{"formula": "Cu2CdSnS2Se2", "sg": "C2", "xc": "r²SCAN", "cell volume V [Å³]": 730.9, "number of atoms in the cell": 32, "volume per atom [Å³]": 22.84}
{"formula": "YAgGa", "sg": "P63/mmc", "xc": "PET-OMAD-S (machine-learned potential)", "cell volume V (6 atoms) [Å³]": 122.6, "volume per atom [Å³]": 20.43}
{"formula": "Rb2Na4Ni2O5", "sg": "P4_2/mnm", "xc": "PBE+U", "cell volume V (26 atoms) [Å³]": 434.2, "volume per atom [Å³]": 16.70}
{"formula": "Ta2PdAu3", "sg": "P4mm", "xc": "HSE", "cell volume V (Z = 1) [Å³]": 100.8}
{"formula": "Hf2ZrTa4N8", "sg": "P2/m", "xc": "GGA-PBEsol", "cell volume V [Å³]": 170.7, "number of formula units Z": 1, "volume per atom [Å³]": 11.38}
{"formula": "Al3GaPAsSb2", "sg": "Amm2", "xc": "TM", "cell volume V [Å³]": 397.7, "number of formula units Z": 2}
{"formula": "rhombohedral perovskite PrAlO3", "xc": "r²SCAN", "cell volume V (hexagonal axes) [Å³]": 321.6, "number of atoms in the cell": 30}
{"formula": "Au2In", "sg": "I4/mmm", "xc": "r²SCAN", "cell volume V (Z = 2) [Å³]": 116.5}
{"formula": "Nb4CuBe", "sg": "P4/mcc", "xc": "r²SCAN", "cell volume V [Å³]": 185.0, "number of atoms in the cell": 12}
{"formula": "RhCoAl2", "sg": "P4/mmm", "xc": "BEEF-vdW", "cell volume V [Å³]": 203.5, "number of atoms in the cell": 16}
{"formula": "LiCdInSe3", "sg": "Cm", "xc": "r²SCAN", "cell volume V [Å³]": 325.1, "number of atoms in the cell": 12}
{"formula": "Hf3InN4", "sg": "Pm-3m", "xc": "GGA-PBE", "cell volume V [Å³]": 97.94, "number of formula units Z": 1}
{"formula": "CaRh2O6", "sg": "P-31m", "xc": "LDA", "remark": "doubtful", "cell volume V (9 atoms) [Å³]": 105.9}
{"formula": "La3AgAl3Ge2", "sg": "P-62m", "xc": "r²SCAN", "cell volume V [Å³]": 210.4, "number of atoms in the cell": 9}
{"formula": "wurtzite-stannite Cu2HgGeS4", "sg": "Pmn2_1", "xc": "r²SCAN", "cell volume V (Z = 2) [Å³]": 318.4}
{"formula": "MgZnF4", "sg": "I4_1md", "xc": "SevenNet-l3i5+D3(BJ) (machine-learned potential)", "cell volume V (24 atoms) [Å³]": 276.6}
{"formula": "Zn2Sc3AlO8", "sg": "R-3m", "xc": "GGA-PBEsol", "cell volume V (hexagonal axes, Z = 3) [Å³]": 469.3}
{"formula": "B1 LiF", "xc": "vdW-DF3-opt2", "cell volume V [Å³]": 64.72, "number of atoms in the cell": 8}
{"formula": "CaCu2GaS4", "sg": "I-42m", "xc": "r²SCAN", "cell volume V [Å³]": 301.3, "number of formula units Z": 2}
{"formula": "RhNi2Pt2", "sg": "C2/m", "xc": "r²SCAN", "cell volume V (10 atoms) [Å³]": 133.7, "volume per atom [Å³]": 13.37}
{"formula": "SiP", "sg": "R-3m", "xc": "LDA", "cell volume V (hexagonal axes, 12 atoms) [Å³]": 232.1, "volume per atom [Å³]": 19.34}
{"formula": "Co10Ge3O16", "sg": "R-3m", "xc": "r2SCAN+U", "cell volume V (hexagonal axes) [Å³]": 891.8, "number of atoms in the cell": 87}
{"formula": "BaAuBi", "sg": "P6_3/mmc", "xc": "r²SCAN", "cell volume V [Å³]": 198.5, "number of formula units Z": 2}
{"formula": "orthorhombic PbF2", "xc": "GGA-PBE", "cell volume V [Å³]": 203.6, "number of formula units Z": 4, "volume per atom [Å³]": 16.97}